Simulation summary

TaMo8 (I4/mmm), external pressure of 4.5 GPa by WC -> density of electronic states g(E) within roughly 0.2 eV on either side of the Fermi level 0.527 states/eV per atom
Ca2MgNi4As3 (P-4m2) by r2SCAN -> Vzz(Ca) 1.24 ×10²¹ V/m², asymmetry parameter of the electric field gradient at Ca 0.75, size of the Ca NMR quadrupolar coupling CQ 1.22 MHz, maximum calcium nuclear quadrupole resonance (NQR) frequency 0.246 MHz, Vzz(Mg) -0.10 ×10²¹ V/m², asymmetry parameter of the electric field gradient at Mg 0.00
ZnF2 (100) [P4_2/mnm]/SnO2 (100) [P4_2/mnm] interface, fit 2 by r²SCAN+rVV10 -> ideal work of separation 2.39 J/m^2, closest atomic contact across the interface 1.93 Å, dipole potential step across the interface -0.0426 eV
Ca4Rh9Ga5 (R-3m) by r2SCAN -> unscreened free-carrier plasma energy ħω_p 3.37 eV, minimum unscreened plasma energy over polarizations 2.87 eV, lowest plasmon frequency 11.69 eV, negative of the ratio of the real to the imaginary part of the permittivity at 633 nm 0.45, percentage of solar radiation absorbed by an opaque slab 35 %, visible light transmittance of a 10 nm film 26 %
BaLa2O4 (Pnma) by r2SCAN -> density 6.34 g/cm³, signed distance to the hull of all other phases (positive above) -13 meV/atom, E_coh per atom 6.47 eV/atom
Pb3Sn2SeTe4 (Imm2), (100) surface, 8.9 Å film by LDA -> surface electron affinity 4.20 eV
Fe5Ge2 (P6_3cm) by r2SCAN -> electronic DOS at the Fermi energy 0.51 per eV per atom
Ba2WS5 (I4mm), free holes by r²SCAN with spin–orbit coupling (remark: The undoped crystal's own electrons and holes change the coefficient by 10 μV/K or more up to 10¹⁸ per cm³ at 600 K and up to 10¹⁹ at 900 K, and the second set's often at heavier doping and lower temperature too. Those values hang on the gap, and on giving electrons and holes the same relaxation time. r2SCAN usually makes a gap too narrow. HSE06 gives these bands a gap of 1.20 eV) -> Seebeck coefficient α for a doping density of 1e+18/cm³ at 600 K 574 μV/K, Seebeck coefficient α for a doping density of 1e+19/cm³ at 600 K 403 μV/K, Seebeck coefficient α for a doping density of 1e+20/cm³ at 600 K 218 μV/K, Seebeck coefficient α for a doping density of 1e+21/cm³ at 600 K 93 μV/K
CaNb2O6 (Pbcn), at 600 K by r2SCAN -> median MFP of heat-carrying phonons 8.1 nm, median group speed of heat-conducting phonon modes 2.9 km/s, median τ of heat-carrying phonons 2.8 ps
chalcopyrite ZnGeN2 by r2SCAN -> electron occupation of the 3d subshell per zinc atom 10, mean energy of the filled zinc 3d states measured from the valence band edge -5.31 eV, electron occupation of the 4s subshell per germanium atom 0.9, mean energy of the filled germanium 4s states measured from the valence band edge -10.40 eV, electron occupation of the 4p subshell per germanium atom 1.2, mean energy of the filled germanium 4p states measured from the valence band edge -4.60 eV
Cs2PbAs2S6 (P-3m1) by r²SCAN+rVV10 -> Pb 6s partial density of states at the Fermi level per eV per Pb atom 0.008, Pb 6p partial density of states at the Fermi level per eV per Pb atom 0.00, As 4s partial density of states at the Fermi level per eV per As atom 0.001, As 4p partial density of states at the Fermi level per eV per As atom 0.00, S 3p partial density of states at the Fermi level per eV per S atom 0.053
Ni5Sn (Cmmm) by SevenNet-l3i5 (machine-learned potential) -> min. optical phonon freq. at Γ (imag. as negative) 107.9 cm⁻¹